| formula | symmetry | functional | result |
|---|---|---|---|
| BiK4O12Ta3 | Im-3m, No. 229 | DFT-PBEsol | unit-cell volume 524.0 Å³; number of formula units Z 2 |
| Cr2Tl | I4/mmm, No. 139 | DFT-r2SCAN | unit cell volume 89.37 Å³; number of formula units Z 2; volume per atom 14.90 Å³ |
| MgSnO3 | R3m | rigid-ion Morse (force field) | cell volume V (hexagonal axes, 15 atoms) 198.3 Å³ |
| YAl3P4 | Cm | DFT-PBEsol | cell volume V 363.7 Å³; number of formula units Z 2; volume per atom 22.73 Å³ |
| Pt3Ta | Pm-3m, No. 221 | r2SCAN-L | volume of the conventional unit cell (4 atoms) 63.90 Å³ |
| Mg2SSe | R-3m | DFT (LDA) | cell volume V (hexagonal axes, 12 atoms) 219.0 Å³ |
| C20H10F8O4 | P-1 | SevenNet-l3i5+D3(BJ) (machine-learned potential) | unit cell volume 431.7 Å³; number of atoms in the cell 42 |
| AlTiW2 | P4/mmm, No. 123 | DFT-PBEsol | unit cell volume 61.71 Å³; number of atoms in the cell 4 |